DFT results

orthorhombic La2Al2TeSe5 (#38)
functional: r²SCAN+D4
static dielectric constant: 27.0

K2Li3FeO4 (P21/c)
functional: r²SCAN+U and HSE06
static dielectric constant: 9.0

orthorhombic SrZnO2 (#33)
functional: r2SCAN
static dielectric constant: 9.1

orthorhombic C10H8Cl2MnN2 (#50)
functional: r²SCAN+rVV10 and HSE06
static dielectric constant: 4.4

geikielite (MgTiO3) (R-3)
functional: B3LYP
static dielectric constant: 19.1
observed: static permittivity 17 (ceramic, at 5 GHz)

monoclinic TlCr3S5 (#12)
functional: r²SCAN and HSE06
static dielectric constant: 19.8

rhombohedral Ba2La2CoTe2O12 (#148)
functional: r²SCAN+U and HSE06
static dielectric constant: 16.9

monoclinic GaAlO3 (C2/m)
functional: r²SCANh
static dielectric constant: 9.3